Calculations on Li at the Sr position in strontium magnesium tungstate in I4/m with r2SCAN with HSE06 band edges yield a transition level above valence band (0/-1) of 0.88 eV and a transition level below conduction band (0/-1) of 3.58 eV.
With DFT-r2SCAN, we obtain for Pd12Mn3Ta in P4/mmm (remark: the magnetic order is undecided) a largest atomic moment of 4.21 μB, a magnetisation of 0.69 T, a size of the spin polarisation at Fermi level of 40 % and a lead of parallel spins over the best other order of 3 meV per magnetic atom.
With optB86b-vdW, we obtain for Pt2Mn in Immm (remark: not the ground state) a density of states within about 0.2 eV of the Fermi level of 1.159 states/eV per atom, a mean Fermi velocity of 3.392 10⁵ m/s, a spin polarisation near the Fermi level of 41.91 % and a largest spin moment on one atom of 3.466 μB.
Calculations on TlAuSr2 in Fm-3m with DFT-r2SCAN yield a formation energy of -0.6 eV per atom.
With DFT-r2SCAN, we obtain for the (001) face of Al3SrGe in P4/mmm a surface energy of 0.4 J/m².
Calculations on Zn3CuY4 in P4/mmm with DFT-r2SCAN yield a unscreened plasma energy of free electrons of 3.84 eV, a least unscreened plasma energy over polarisations of 3.52 eV, a lowest plasmon of 12.44 eV, a sunlight absorbed by an opaque piece of 47 %, a daylight through a 10 nm film of 31 % and a width of hyperbolic range of 0.00 eV.
Calculations on Ti2TlTe4 in C2/m with DFT-HSE06 yield a sizes of the largest moments within atomic spheres (Ti) of 0.59 μB.
Calculations on VPd in Pmma with DFT-HSE06 yield a volume of 14 Å³ per atom.
With DFT-r2SCAN, we obtain for N at the O position (site 2 of 3) in Cu2Sr3O5 in Immm (1 in 25) a density of states within about 0.4 eV of the Fermi level of 0.222 states/eV per atom.
With r2SCAN+rVV10, we obtain for Tl2UNpS6 in P21/c a site moments (U) of 0.16 μB and a site moments (Np) of 2.88 μB.
Calculations on the (001) face of AuTh in Cmcm (top layer AuTh, then AuTh) with DFT-r2SCAN yield a surface energy of 1.3 J/m².
With DFT-r2SCAN, we obtain for RuCrNb2 in P4/mmm an elastic constant (C11) of 428 GPa, an elastic constant (C12) of 140 GPa, an elastic constant (C13) of 140 GPa, an elastic constant (C33) of 437 GPa, an elastic constant (C44) of 68.1 GPa and an elastic constant (C66) of 72.6 GPa.